Calculated properties

- lead-tin yellow type I (Pb2SnO4) in P4_2/mbc, tetragonal: HSE06 hybrid DFT cell volume V (Z = 4) 495.0 Å³